formula  symmetry  method  result
Rb₂BaAs₂  P6₃/mmc, no. 194  HSE06  conventional cell volume 415.5 Å³; number of atoms in the cell 10
K₂PdS₂  Cmc2₁, no. 36  MACE-MPA-0 (machine-learned potential)  conventional cell volume 514.2 Å³; number of formula units Z 4
SrCa₂Ga  P4mm, no. 99  optPBE-vdW  conventional cell volume 142.0 Å³; number of atoms in the cell 4
MnTlAs  P4/nmm, no. 129  r2SCAN  conventional cell volume (Z = 2) 147.7 Å³
CaTm3HO2F6  P21/m  r2SCAN  conventional cell volume (Z = 2) 335.9 Å³; volume per atom 12.92 Å³
SrPbTeO₆  P312, no. 149  PBEsol  conventional cell volume (9 atoms) 136.9 Å³
ScLa₂Y  I4̄m2, no. 119  mBEEF  conventional cell volume 260.2 Å³; number of formula units Z 2
lutetium nitride  Fm3̄m, no. 225  r2SCAN  conventional cell volume (8 atoms) 107.2 Å³; volume per atom 13.40 Å³